Calculated properties

[HSE06 + spin-orbit coupling] BaBiO5V in P-1, hole transport: thermopower S with 1e+18 carriers/cm³ at 300 K = 611 uV/K, thermopower S with 1e+19 carriers/cm³ at 300 K = 413 uV/K, thermopower S with 1e+20 carriers/cm³ at 300 K = 223 uV/K, thermopower S with 1e+21 carriers/cm³ at 300 K = 79 uV/K
[r2SCAN + spin-orbit coupling] INaO6Sr2 in P2_1/c, electrons in the conduction band: thermopower S with 1e+18 carriers/cm³ at 300 K = -434 uV/K, thermopower S with 1e+19 carriers/cm³ at 300 K = -242 uV/K, thermopower S with 1e+20 carriers/cm³ at 300 K = -86 uV/K, thermopower S with 1e+21 carriers/cm³ at 300 K = -22 uV/K